First-principles data

PET-OMat-S (machine-learned potential) run on α-CoC4N6, Al incorporated on the Co sublattice, 1/4 substitution finished: substitution energy = -3.6 eV
r2SCAN+U run on Ba4SrMn2O9 (P321) finished: mean Bader basin volume (Ba) = 23.5 Å³, mean Bader basin volume (Sr) = 17.1 Å³, mean Bader basin volume (Mn) = 6.8 Å³, mean Bader basin volume (O) = 13.9 Å³